Calculated properties

With r2SCAN+rVV10, we obtain for C18H15NO3 in P-1 an energy of formation of -0.17 eV per atom.